{"formula": "PuO2", "sg": "I41/amd", "xc": "GGA-PBEsol", "remark": "another spin order may be lower", "magnetic moment per formula unit [μB]": 4.00}
{"formula": "FeCuSb", "sg": "P4/nmm, No. 129", "xc": "r²SCAN", "magnetic moment per formula unit [μB]": 2.60}
{"formula": "Ti₂CsF₇", "sg": "P4/mmm, No. 123", "xc": "r²SCAN+U", "magnetic moment per formula unit [μB]": 0.00}
{"formula": "VNa₃OS₃", "sg": "Cmc2₁, No. 36", "xc": "GGA-PBE", "magnetic moment per formula unit [μB]": 0.00}